[DFT (r2SCAN)] monoclinic BaHfO6PbZr (Cm): mean interatomic distance between hafnium and its 6 nearest neighbouring atoms = 2.089 Å, mean interatomic distance between zirconium and its 6 nearest neighbouring atoms = 2.109 Å